Simulation summary

Formula, Symmetry, Case, observed, Method, Remark, Result
C2CuNa, "P4/mmm, No. 123", -, -, DFT (r2SCAN), -, field gradient Vzz (Na) 1.87 ×10²¹ V/m²; field gradient's asymmetry (Na) 0.00; quadrupole coupling size (Na) 4.69 MHz; highest NQR line (Na) 2.35 MHz; field gradient Vzz (Cu) -18.2 ×10²¹ V/m²; field gradient's asymmetry (Cu) 0.00
Y2Cu2O5, Pna21, temperature: 300, -, "Boltzmann equation in PET-OMat, on a structure that the potential relaxed and DFT didn't", -, "mean width of the phonons, as a share of their frequency, at 300 K by the Boltzmann equation in a learned potential 2.03 %; share of the lattice thermal conductivity that is tunnelling between modes at 300 K by the Boltzmann equation in a learned potential 7.15 %; share of the heat-carrying phonons' scattering that is by four-phonon collisions at 300 K by the Boltzmann equation in a learned potential 5.5 %; free path beyond which half of the heat is carried at 300 K by the Boltzmann equation in a learned potential 68.4 nm"
Mo3Si4Tb2, "P2_1/c, No. 14", -, -, DFT (r2SCAN), -, reflectance (450 nm) 47 %; reflectance (550 nm) 48 %; reflectance (633 nm) 49 %; reflectance (650 nm) 49 %
CuAuSe4, P21/m, -, -, HSE06 + SOC, -, undoped carriers of each sign (300 K) 5.5e+14 per cm³; undoped carriers of each sign (600 K) 2.2e+17 per cm³; undoped carriers of each sign (900 K) 2.3e+18 per cm³
CaGeMg, "Pnma, No. 62", "Ge self-interstitial, defect formation energy minimized over growth conditions", -, r²SCAN with HSE06 band edges, further charges may be stable, formation energy with Fermi level in mid gap 2.54 eV
AgCl5K2Sr, "Cmc2_1, No. 36", -, -, r²SCAN+rVV10, -, energy above hull 27 meV/atom; cohesive energy 3.62 eV/atom; density 3.02 g/cm³
ordered Ba2Sb0.5P0.5, "C2/c, No. 15", -, -, r²SCAN+rVV10, -, cohesive energy 3.59 eV/atom; density 4.69 g/cm³; formation energy with spin-orbit coupling -1.047 eV/atom
AuCa2Pd, -, "slab model of the (110) surface, approx. thickness 10 Å, Sc instead of the outermost Ca", -, DFT (r2SCAN), -, calculated band gap 0.00 eV
C16H28N2NiO8, "P-1, No. 2", -, -, r²SCAN+rVV10 shifted to the HSE06 gap, -, onset of direct absorption at 1 per μm 5.41 eV; calculated onset above band gap 1.18 eV; onset of direct absorption at 10 per μm 6.62 eV; direct absorption at 589 nm 0.00 per μm; efficiency of an ideal solar cell 0.5 μm thick by direct absorption 0.0 %
rutile-type iridium oxide, -, -, formation enthalpy -250 kJ/mol, vdW-DF2, -, energy of formation -1.10 eV/atom
Ca2O6SrW, "R-3, No. 148", -, -, r²SCAN shifted to the HSE06 gap, -, refractive index at long wavelengths 1.98; electronic permittivity 3.91; refractive index at 589 nm 2.03; birefringence at long wavelengths 0.019; birefringence at 589 nm 0.024; Abbe number 27
amorphous Sn53In47 oxide, -, -, -, r²SCAN+rVV10, a learned potential made the glass, electronic dielectric constant 4.34; static dielectric constant 15.0
Ba3ScRhO6, R-3c, -, -, hybrid DFT (HSE06), -, calculated band gap 4.03 eV
a-Ge0.9Y0.1O1.95 on top of GaN, -, -, -, DFT (r2SCAN), a learned potential made the glass, insulator density 3.813 g/cm³; insulator's optical permittivity 2.725
AlK2P2S7, "C2/m, No. 12", -, -, r²SCAN+rVV10, -, energy above hull 0.0 meV/atom; cohesive energy 3.79 eV/atom; density 2.24 g/cm³
C17H14ClCuN5O2, P-1, -, -, r²SCAN+rVV10, -, field gradient Vzz (Cu) -11.0 ×10²¹ V/m²; field gradient's asymmetry (Cu) 0.23; quadrupole coupling size (Cu) 58.4 MHz; highest NQR line (Cu) 29.4 MHz; field gradient Vzz (Cl) 12.9 ×10²¹ V/m²; field gradient's asymmetry (Cl) 0.11